Calculated properties

formula & theory & remark & result \\
\hline
YSb (100) [Fm$\bar{3}$m]/Cu (100) [Fm$\bar{3}$m] interface, lattice match 4 & r²SCAN+rVV10 & - & work of separation 1.84 J/m²; shortest distance across 2.57 Å; contact potential -0.529 eV \\
ThRh$_3$ (100) [Pm$\bar{3}$m]/BaSrTi$_2$O$_6$ (110) [I4mm] [perovskite (100)] interface & r²SCAN+rVV10 & this method failed a lab check: work of separation & work of separation 2.99 J/m² \\
MgBr$_2$ (0001) [P$\bar{3}$m1]/CaO (100) [Fm$\bar{3}$m] interface & r²SCAN+rVV10 & - & work of separation 0.27 J/m²; shortest distance across 3.26 Å; interface dipole -0.25 eV \\
MoSi$_2$ (001) [I4/mmm]/Nb$_4$AlC$_3$ (0001) [P6$_3$/mmc] interface & r²SCAN+rVV10 & - & work of separation 4.47 J/m²; shortest distance across 2.43 Å; contact potential 0.0133 eV \\
InP (110) [F$\bar{4}$3m]/CdSnP$_2$ (110) [I$\bar{4}$2d] interface & r²SCAN+rVV10 & - & work of separation 1.64 J/m²; shortest distance across 2.52 Å; interface dipole -0.0417 eV \\
RbI (100) [Fm$\bar{3}$m]/Si (100) [Fd$\bar{3}$m] interface & r²SCAN+rVV10 & - & work of separation 0.342 J/m²; shortest distance across 2.81 Å; interface dipole -1.81 eV \\
Ca$_2$SnO$_4$ (111) [Pbam]/CuGaSe$_2$ (101) [I$\bar{4}$2d] interface & r²SCAN+rVV10 & - & work of separation 0.992 J/m²; shortest distance across 1.87 Å; interface dipole -2.02 eV \\
tetragonal XeIF7(001) grown on tetragonal Cu2ZnGeS4(001) & r²SCAN+rVV10 & - & work of separation 0.14 J/m²; shortest distance across 2.51 Å; interface dipole 1.39 eV \\